DFT results

Task: estimate the PBEsol result for tetragonal BiZrTi (P4/nmm, No. 129).
Answer: electronic DOS in a window of about ±0.2 eV centered on the Fermi energy 1.335 states/eV per atom

Task: estimate the LDA result for rhombohedral Ni3Ba (R-3m, No. 166) (-1% uniaxial strain along [0001]).
Answer: electronic DOS in a window of about ±0.2 eV centered on the Fermi energy 0.846 states/eV per atom, mean carrier speed at the Fermi energy 2.898 10⁵ m/s, strain-induced change in total energy 0.903 meV/atom and axial stress under uniaxial loading (tensile positive) -1.351 GPa

Task: estimate the HSE06 result for tetragonal Al3CoIr2 (P4/mmm, No. 123).
Answer: electronic DOS in a window of about ±0.2 eV centered on the Fermi energy 0.167 states/eV per atom, spin polarization near the Fermi level 16.14 %, Hill-averaged shear modulus G_H 125.1 GPa, VRH-averaged elastic modulus E 310.9 GPa, elastic constant C11 408.6 GPa and elastic constant C12 112.9 GPa

Q: What does rev-vdW-DF2 give for monoclinic Ru2Cr (C2/m, No. 12) (+2.4% biaxial strain in the (001) plane)?
A: The electronic DOS in a window of about ±0.2 eV centered on the Fermi energy is 1.093 states/eV per atom.

Task: estimate the r2SCAN+D4 result for trigonal Ga2In2Sb3As (P3m1, No. 156).
Answer: electronic DOS in a window of about ±0.2 eV centered on the Fermi energy 0.057 states/eV per atom

Task: estimate the WC result for tetragonal MgCa2BaO (P4/mmm, No. 123).
Answer: electronic DOS in a window of about ±0.2 eV centered on the Fermi energy 0.512 states/eV per atom, Hill-averaged shear modulus G_H 23.17 GPa, VRH-averaged elastic modulus E 58.25 GPa, elastic constant C11 63.60 GPa, elastic constant C12 43.07 GPa and elastic constant C13 19.38 GPa

Task: estimate the HSE06 result for the (111) facet of cubic Zn2Ni6N (Fm-3m, No. 225) (16.6 Å film).
Answer: electronic DOS in a window of about ±0.2 eV centered on the Fermi energy 0.341 states/eV per atom

Task: estimate the SOGGA result for tetragonal CoFeNi2 (I-4m2, No. 119).
Answer: electronic DOS in a window of about ±0.2 eV centered on the Fermi energy 1.027 states/eV per atom, mean carrier speed at the Fermi energy 2.560 10⁵ m/s, spin polarization near the Fermi level -65.71 % and maximum site-projected spin moment 2.601 μB

Task: estimate the r2SCAN-L result for tetragonal Pd6ZrLa (P4/mmm, No. 123).
Answer: electronic DOS in a window of about ±0.2 eV centered on the Fermi energy 0.189 states/eV per atom

Task: estimate the r2SCAN+rVV10 result for cubic Ta2LaNaO6 (Fm-3m, No. 225).
Answer: electronic DOS in a window of about ±0.2 eV centered on the Fermi energy 0.283 states/eV per atom

Task: estimate the MVS result for tetragonal IrCr8 (I4/mmm, No. 139) (-3% uniaxial strain along [001]).
Answer: electronic DOS in a window of about ±0.2 eV centered on the Fermi energy 0.974 states/eV per atom

Q: What does OFR2 give for TaPd (P4/nmm) (+3% biaxial strain in the (001) plane)?
A: The electronic DOS in a window of about ±0.2 eV centered on the Fermi energy is 0.569 states/eV per atom, the mean carrier speed at the Fermi energy is 4.262 10⁵ m/s, the strain-induced change in total energy is 27.60 meV/atom and the average of the two in-plane principal stresses (tension taken as positive) is 8.949 GPa.